First-principles data

formula; symmetry; theory; result
monoclinic CuPdP2O7; C2/c; r²SCAN; Cu atomic magnetic moment μ(Cu) 0.71 μB
hexagonal Sc2MnAl3; P63/mmc; r²SCAN; "Sc atomic magnetic moment μ(Sc) -0.04 μB; Mn atomic magnetic moment μ(Mn) 3.48 μB; Al atomic magnetic moment μ(Al) -0.04 μB"
orthorhombic BaMgAgAl2; Imm2; r²SCAN; "Ba atomic magnetic moment μ(Ba) 0.04 μB; Mg atomic magnetic moment μ(Mg) 0.03 μB"
tetragonal CsW2O6; I41/amd; r2SCAN+U; W atomic magnetic moment μ(W) 0.26 μB
tetragonal Cr2MnFeN; P4/mmm; r²SCAN; "Cr atomic magnetic moment μ(Cr) -2.05 μB; Mn atomic magnetic moment μ(Mn) 3.76 μB; Fe atomic magnetic moment μ(Fe) 1.93 μB; N atomic magnetic moment μ(N) 0.16 μB"
orthorhombic V3MoMn4; Pmmm; r²SCAN; Mo atomic magnetic moment μ(Mo) -1.13 μB
KSrTiF6; Imma; r2SCAN+U; Ti atomic magnetic moment μ(Ti) 0.71 μB
Ni2SeS; I-42d; r²SCAN; "Ni atomic magnetic moment μ(Ni) 0.21 μB; Se atomic magnetic moment μ(Se) 0.04 μB"
Cm2SiI2; P-3m1; r2SCAN+rVV10; "site-projected magnetic moment of curium 6.79 μB; Si atomic magnetic moment μ(Si) -0.16 μB; I atomic magnetic moment μ(I) -0.03 μB"
orthorhombic Cd2RhO4; Pbam; r²SCAN; Rh atomic magnetic moment μ(Rh) 0.49 μB
Mn5B2P; I4/mcm; r²SCAN; "B atomic magnetic moment μ(B) -0.16 μB; P atomic magnetic moment μ(P) -0.13 μB"
monoclinic PbPuBr6; C2/m; r2SCAN+rVV10; Pu atomic magnetic moment μ(Pu) 4.02 μB
Fe3VSb2(PO4)6; P1; r2SCAN+U; V atomic magnetic moment μ(V) -1.54 μB
tetragonal Nb2FeNi9; P4/mmm; r²SCAN; Fe atomic magnetic moment μ(Fe) 3.28 μB
monoclinic Na2Cr2PaS6; C2/m; r²SCAN; "Cr atomic magnetic moment μ(Cr) 3.03 μB; Pa atomic magnetic moment μ(Pa) 0.45 μB"
tetragonal CoRhPt2; P4/mmm; r²SCAN; "Co atomic magnetic moment μ(Co) 2.25 μB; Rh atomic magnetic moment μ(Rh) 0.54 μB; Pt atomic magnetic moment μ(Pt) 0.27 μB"